Au-In compound AuIn4 (space group Ccce, #68) by DFT-PBE -> unit cell volume (Z = 4) 518.1 Å³
InB4N2P3 (space group R3m) by r²SCAN+rVV10 -> unit cell volume (hexagonal axes, 30 atoms) 335.4 Å³
Rb2Ag2NpS4 (rubidium silver neptunium sulfide) (space group C2/m, #12) by r²SCAN+rVV10 -> unit cell volume (18 atoms) 451.1 Å³, volume per atom 25.06 Å³
Nb2RuCo (space group P4/mmm) by DFT-PBEsol (remark: not the ground state) -> unit cell volume 59.08 Å³, number of atoms in the cell 4, volume per atom 14.77 Å³
Cs2SrC2O6 (space group R-3m, #166) by DFT-r2SCAN -> unit cell volume (hexagonal axes, Z = 3) 574.9 Å³, volume per atom 17.42 Å³
VHf2TaO8 (vanadium hafnium tantalum oxide) (space group Cmm2, #35) by DFT-r2SCAN -> unit cell volume 282.6 Å³, number of atoms in the cell 24
Ca3MgSe4 (space group P-43m) by DFT-PBEsol -> unit cell volume (8 atoms) 257.9 Å³, volume per atom 32.24 Å³
B1 ScSb by DFT-PBE -> unit cell volume (8 atoms) 204.4 Å³
tetragonal SnP by PET-OMAD-S (machine-learned potential) -> unit cell volume 86.34 Å³, number of atoms in the cell 4
TaNiSe5 (tantalum nickel selenide) (space group Cmcm, #63) by r²SCAN+rVV10 -> unit cell volume 599.2 Å³, number of atoms in the cell 28
BiSbSTe2 (space group R3m, #160) by SevenNet-0+D3(BJ) (machine-learned potential) -> unit cell volume (hexagonal axes) 446.5 Å³, number of formula units Z 3
YFe2RuB2 (yttrium iron ruthenium boride) (space group R-3m, #166) by DFT-r2SCAN -> unit cell volume (hexagonal axes, 54 atoms) 655.6 Å³, volume per atom 12.14 Å³
C6H11N3O3 (space group P21, #4) by r²SCAN+rVV10 -> unit cell volume (46 atoms) 408.5 Å³
In2SrTe2Se2 (space group Cccm, #66) by r²SCAN+rVV10 -> unit cell volume 913.9 Å³, number of atoms in the cell 28, volume per atom 32.64 Å³
Ta-Re-Mo compound Ta2Re4Mo (space group C2/m, #12) by r²SCAN+SOC -> unit cell volume (Z = 2) 219.9 Å³
ordered chalcopyrite SnZnP2 by rev-vdW-DF2 -> unit cell volume (16 atoms) 365.9 Å³